First-principles data

PbHgSe2 (space group P-6m2) | optB88-vdW | unit cell volume 283.2 Å³ | number of atoms in the cell 8 | volume per atom 35.39 Å³
CdGa4Sb4S (space group I-4) | r²SCAN | unit cell volume (Z = 2) 562.2 Å³
Pr3Ga5O12 (space group Ia-3d) | GGA-PBEsol | unit cell volume 1984 Å³ | number of atoms in the cell 160
Fr4CuBr3 (space group Cmmm) | r²SCAN | unit cell volume (16 atoms) 832.7 Å³